DFT results

Q: What does PBEsol+DMFT give for hexagonal Ti4NiGaN2 (titanium nickel gallium nitride) [P-6m2] (-1.5% uniaxial strain along [1-100])?
A: The electronic heat capacity coefficient γ is 16.792 mJ/(mol K²).

Q: What does r2SCAN+rVV10 give for trigonal KAgInBr6 (potassium silver indium bromide) [P312]?
A: The energy above hull is 63 meV/atom, the cohesive energy is 2.68 eV/atom, the states at Fermi level is 0.74 per eV per atom, the unenhanced Sommerfeld coefficient is 15.57 mJ/(mol K²) and the density is 4.20 g/cm³.

Task: estimate the r2SCAN result for Zr3CuAl3Si2 [P-62m].
Answer: energy above hull 30 meV/atom, cohesive energy 5.24 eV/atom, states at Fermi level 0.23 per eV per atom, unenhanced Sommerfeld coefficient 4.77 mJ/(mol K²) and density 5.28 g/cm³

Task: estimate the r2SCAN result for tetragonal Co-Ni-Rh compound Co2NiRh [I-4m2].
Answer: energy above hull 17 meV/atom, cohesive energy 4.90 eV/atom, states at Fermi level 0.71 per eV per atom, unenhanced Sommerfeld coefficient 6.72 mJ/(mol K²) and density 9.92 g/cm³

Q: What does r2SCAN give for V5Mo4Co [P4/mmm]?
A: The energy above hull is 36 meV/atom, the cohesive energy is 5.17 eV/atom, the states at Fermi level is 0.77 per eV per atom, the unenhanced Sommerfeld coefficient is 18.1 mJ/(mol K²) and the density is 8.35 g/cm³.

Task: estimate the r2SCAN+rVV10 result for glassy Hf0.41Zr0.32Al0.27O1.865 (remark: a learned potential made the glass).
Answer: vibrational entropy at 300 K 2.15 k_B per atom and zero-point energy 73.5 meV/atom

Task: estimate the r2SCAN result for tetragonal Sr-Ni-Pt-Sn compound Sr2NiPt3Sn4 [P-4m2].
Answer: energy above hull 20 meV/atom, cohesive energy 4.58 eV/atom, states at Fermi level 0.46 per eV per atom, unenhanced Sommerfeld coefficient 10.7 mJ/(mol K²), density 9.47 g/cm³ and formation energy with spin-orbit coupling -0.722 eV/atom

Q: What does r2SCAN give for monoclinic V4Cr2Ga3C3 (vanadium chromium gallium carbide) [C2/c]?
A: The energy above hull is 25 meV/atom, the cohesive energy is 5.17 eV/atom, the states at Fermi level is 0.43 per eV per atom, the unenhanced Sommerfeld coefficient is 12.1 mJ/(mol K²) and the density is 6.53 g/cm³.

Task: estimate the r2SCAN result for CsNaTiO3 [Cmcm].
Answer: vibrational entropy (50 K) 16.2 J/(mol K), vibrational entropy (100 K) 46.8 J/(mol K), vibrational entropy (200 K) 103.8 J/(mol K), vibrational entropy (298 K) 148.8 J/(mol K), vibrational entropy (600 K) 241.8 J/(mol K) and vibrational entropy (1000 K) 315.6 J/(mol K)

Q: What does r2SCAN+rVV10 give for Zn2InSb2 [I4/mmm]?
A: The energy above hull is 139 meV/atom, the cohesive energy is 2.28 eV/atom, the states at Fermi level is 0.31 per eV per atom, the unenhanced Sommerfeld coefficient is 3.70 mJ/(mol K²), the density is 6.62 g/cm³ and the formation energy with spin-orbit coupling is 0.036 eV/atom.

Q: What does r2SCAN give for ZnIn2 [Fm-3m]?
A: The energy above hull is 0.0 meV/atom, the cohesive energy is 2.10 eV/atom, the states at Fermi level is 0.35 per eV per atom, the unenhanced Sommerfeld coefficient is 2.46 mJ/(mol K²) and the density is 7.00 g/cm³.

Task: estimate the r2SCAN result for tetragonal Fe6Ga2C (iron gallium carbide) [P4/mmm].
Answer: energy above hull 105 meV/atom, cohesive energy 4.59 eV/atom, states at Fermi level 0.50 per eV per atom, unenhanced Sommerfeld coefficient 10.53 mJ/(mol K²) and density 7.72 g/cm³

Q: What does r2SCAN give for orthorhombic CaRhIr2B2 (calcium rhodium iridium boride) [Cmmm]?
A: The energy above hull is 14 meV/atom, the cohesive energy is 6.36 eV/atom, the states at Fermi level is 0.17 per eV per atom, the unenhanced Sommerfeld coefficient is 2.40 mJ/(mol K²), the density is 11.53 g/cm³ and the formation energy with spin-orbit coupling is -0.655 eV/atom.

Task: estimate the PET-OMAD-S (machine-learned potential) result for rock-salt vanadium monocarbide (VC) [Fm-3m].
Answer: mean linear thermal expansion coefficient at 300 K 7.523 10⁻⁶/K, mean Grüneisen parameter at 300 K 1.900, heat capacity at constant pressure at 300 K 35.84 J/(mol K) and entropy at 298.15 K 32.56 J/(mol K)
Experimentally, it has a linear thermal expansion coefficient of 7.2 10⁻⁶/K (fcc), a heat capacity of 7.97 cal/(mol K) (293 K) and a standard entropy of 27.6 J/(mol K) (298 K).

Q: What does PET-MAD, by thermodynamic integration give for orthorhombic Na2CaI4 (sodium calcium iodide) [Cmmm]?
A: The melting point by a universal potential is 704 K, the heat of fusion by a universal potential is 55.3 kJ/mol and the change of volume on melting by a universal potential is 7.5 %.

Q: What does harmonic phonons in HSE06 (as a correction to r2SCAN's) give for CaMgW2O8 [C2/m]?
A: The ratio of the lowest phonon gap's upper edge to its lower (1 if there is no gap) by HSE06 is 1.71, the zero-point energy by HSE06 is 71.9 meV per atom, the vibrational entropy at 298 K by HSE06 is 257 J/(mol K) and the harmonic heat capacity at 298 K by HSE06 is 222 J/(mol K).